Compound; Symmetry; Functional; Im(ñ) of the film at 365 nm; Film n at 365 nm
orthorhombic Er3Pt; No. 62; r2SCAN, with independent particles; 2.09; 1.74
tetragonal W5Mo4Re3C12; No. 123; r2SCAN, with independent particles; 2.68; 3.40
hexagonal Ba2Mn2P2O; No. 194; r2SCAN+rVV10 with the gap of HSE06, with independent particles; 1.53; 3.10
tetragonal Sc5Sb4S; No. 139; r2SCAN, with independent particles; 2.14; 2.64
monoclinic Ni3AlO6; No. 11; r2SCAN with the gap of HSE06, with independent particles; 0.56; 2.93
Hf2Pt2InAs; I-42d; r2SCAN with the gap of HSE06, with independent particles; 2.62; 3.71